DFT results

Ni₂SbSnZr₂ [I4̄2d] by r2SCAN → total DOS at the Fermi energy calculated with SOC 0.41 per eV per atom
RhScSi₂(112) surface [Pnma] by r2SCAN → workfunction 4.3 eV
AgCa₂Ga₁₂ [P4/nbm] by r2SCAN → Ga–Ga nearest-neighbor distance 2.45 Å, Ag–Ga nearest-neighbor distance 2.61 Å, Ca–Ga nearest-neighbor distance 3.25 Å
HfIn₄Ta [P4/mmm], +2% biaxial strain in the (001) plane by MACE-MPA-0 (machine-learned potential) → strain-induced change in total energy 7.973 meV atom⁻¹, average in-plane normal stress (+ tensile, − compressive) 2.713 GPa
BaCuO₇P₂ [P1̄] by HSE06 → high-frequency dielectric constant 2.87, refractive index 1.69, birefringence Δn 0.112, reflectance in the transparent region below the gap 0.066, clamped-ion polarisability 13.1 Å³ per formula unit
nickel polonide [P6₃/mmc] by r2SCAN (remark: with spin-orbit coupling) → E_compound − E_competing phases 170 meV atom⁻¹
AlNiPt [Pnma] by HSE06 → volume 13 A^3/atom
Sr2Cu2SeSF2 [P4mm] by r2SCAN (remark: signs depend on the cell's orientation) → piezoelectric charge coefficient d15 3.5 pC/N, piezoelectric charge coefficient d31 0.7 pC/N, piezoelectric charge coefficient d33 0.1 pC/N
amorphous Hf51Al49 oxynitride with 36% N by r2SCAN+rVV10 (remark: a learned potential made the glass) → k_min(300 K) in the Cahill-Pohl model 1.1 W/(m K), Cahill minimum lattice thermal conductivity κ_min at high temperature 1.3 W/(m K), P-wave velocity VP 5.68 km s⁻¹, transverse sound velocity 3.03 km s⁻¹
F₁₃InZr₃ [P3̄m1] by HSE06 → calculated energy gap 4.3 eV
B₂BiFO₄ [P3₂] by r2SCAN → mass-specific isochoric heat capacity at 298 K 0.378 kJ/(kg K)
Ag₃As₂O₈ [P1] by HSE06 → calculated min. direct gap 1.83 eV